Calculated properties

tetragonal KGaGeS₄ in I-4 | MACE-MPA-0 (machine-learned potential) | unit cell volume 374.8 Å³ | number of formula units Z 2 | volume per atom 26.77 Å³
HfZr2Ru3 in P4/mmm | HSE06 hybrid DFT | unit cell volume 102.3 Å³ | number of formula units Z 1
monoclinic Rb₃TlO₃ in P2₁/c | r2SCAN meta-GGA | unit cell volume 641.5 Å³ | number of formula units Z 4
trigonal Mg₂CdZn₃Se₆ in P3m1 | MACE-MPA-0 (machine-learned potential) | unit cell volume 311.2 Å³ | number of atoms in the cell 12
half-Heusler HfPtGe | DFT (PBEsol) | unit cell volume (Z = 4) 228.4 Å³ | volume per atom 19.03 Å³
Co2CrVO6 in C2 | PBE+U | unit cell volume 409.6 Å³ | number of formula units Z 4
SrSbO2Br in Cmcm | HSE06 hybrid DFT | unit cell volume 404.0 Å³ | number of formula units Z 4
tetragonal Rh₃Ni₃Ag₂Al₈ in P4/mmm | HSE06 hybrid DFT | unit cell volume 214.9 Å³ | number of formula units Z 1 | volume per atom 13.43 Å³
orthorhombic YIrSi in Pnma | DFT (PBE) | unit cell volume (12 atoms) 216.8 Å³ | volume per atom 18.07 Å³
Ag16HfTa14MoO48 in R3 | r2SCANh | unit cell volume (hexagonal axes) 2899 Å³ | number of atoms in the cell 240 | volume per atom 12.08 Å³
monoclinic SiGe in C2/m | DFT (PBEsol) | unit cell volume 343.0 Å³ | number of formula units Z 8
SrMnSi2 in I4/mmm | DFT (PBE) | unit cell volume 341.3 Å³ | number of formula units Z 4
Y2CO in I41/amd | r2SCAN meta-GGA | unit cell volume (16 atoms) 243.8 Å³ | volume per atom 15.24 Å³
Sc5Au in C2/m | HSE06 hybrid DFT | unit cell volume (12 atoms) 280.0 Å³
tetragonal IrMn in P4/mmm | HSE06 hybrid DFT | unit cell volume 28.93 Å³ | number of formula units Z 1
orthorhombic TiSi₂O₆ in C222 | DFT-LDA | unit cell volume 278.3 Å³ | number of atoms in the cell 18